formula	symmetry	functional	result
CaCo2Si3	I4/mmm	DFT-r2SCAN	volume of the conventional unit cell (Z = 4) 360.2 Å³
Hf4Sb3AsBi4	I4mm	PET-OMat-S (machine-learned potential)	volume of the conventional unit cell (24 atoms) 621.2 Å³
Pb2Ga2Te5	P-3m1	r2SCAN+rVV10	volume of the conventional unit cell (Z = 1) 271.3 Å³
Cs2Rb3ReO6	C2/m	DFT-r2SCAN	volume of the conventional unit cell 478.3 Å³; number of formula units Z 2
cubic NaCaP	F$\bar{4}$3m, No. 216	DFT-r2SCAN	volume of the conventional unit cell 309.2 Å³; number of atoms in the cell 12; volume per atom 25.76 Å³
CeSi2	I41/amd	PET-OMat-S (machine-learned potential)	volume of the conventional unit cell 236.7 Å³; number of formula units Z 4
cubic K$_2$ZrTeO$_6$	Fm$\bar{3}$m, No. 225	r2SCAN+rVV10	volume of the conventional unit cell 516.0 Å³; number of atoms in the cell 40; volume per atom 12.90 Å³
Cd3SSe2	P3m1	DFT-r2SCAN	volume of the conventional unit cell 332.9 Å³; number of atoms in the cell 12
cubic Y$_2$CuIn	Fm$\bar{3}$m, No. 225	DFT-PBEsol	volume of the conventional unit cell 372.6 Å³; number of formula units Z 4; volume per atom 23.28 Å³
hexagonal CdGa$_2$SnO$_6$	P$\bar{6}$m2, No. 187	DFT-PBEsol	volume of the conventional unit cell (Z = 1) 127.1 Å³
hexagonal WZrC$_2$	P$\bar{6}$, No. 174	PET-OMat-S (machine-learned potential)	volume of the conventional unit cell (12 atoms) 148.5 Å³
rhombohedral Ca$_3$La$_2$	R$\bar{3}$m, No. 166	SOGGA	volume of the conventional unit cell (hexagonal axes) 568.2 Å³; number of atoms in the cell 15